Simulation summary

1. tetragonal CuAg4Si (P4/mmm, tetragonal): PET-OMat-S (machine-learned potential) unit cell volume 110.7 Å³, number of atoms in the cell 6, volume per atom 18.46 Å³
2. rhombohedral ordered In0.5Al0.5Sb (R3m, rhombohedral): PBEsol unit cell volume (hexagonal axes, 24 atoms) 763.5 Å³, volume per atom 31.81 Å³
3. Ca7MnPt2O12 (R32): PBE+U unit-cell volume (hexagonal axes, Z = 3) 853.4 Å³
4. orthorhombic GaCd2CuSe4 (Fmm2, orthorhombic): PBEsol volume of the conventional unit cell (32 atoms) 791.5 Å³
5. rhombohedral ordered AlP0.8As0.2 (R3m, rhombohedral): PBE conventional cell volume (hexagonal axes, 30 atoms) 641.1 Å³
6. cubic ZnCu2Zr (Fm-3m, cubic): PET-OMAD-S (machine-learned potential) cell volume 229.6 Å³, number of formula units Z 4, volume per atom 14.35 Å³
7. orthorhombic hafnium disilicide (Pmmn, orthorhombic): r2SCAN unit cell volume 391.2 Å³, number of atoms in the cell 24, volume per atom 16.30 Å³
8. monoclinic CsSb2F7 (C2/c, monoclinic): r²SCAN+rVV10 cell volume V 694.0 Å³, number of formula units Z 4, volume per atom 17.35 Å³
9. L12 Cu3Pt: r2SCAN cell volume V 50.15 Å³, number of atoms in the cell 4
10. triclinic TcCCl7 (P-1, triclinic): r²SCAN+rVV10 cell volume 432.0 Å³, number of atoms in the cell 18, volume per atom 24.00 Å³
11. cubic TaRhBa2O6 (Fm-3m, cubic): PET-MAD-S 1.6 (machine-learned potential) volume of the conventional unit cell (Z = 4) 530.8 Å³
12. orthorhombic WVAsP (Pmn21, orthorhombic): r2SCAN cell volume V (Z = 2) 119.9 Å³